Calculated properties

Crystal & Symmetry & Theory & avg. distance from Se to its 5 NNs [Å] \\
\hline
Ca2SnSe2S2 & Pbam & HSE & 2.975 \\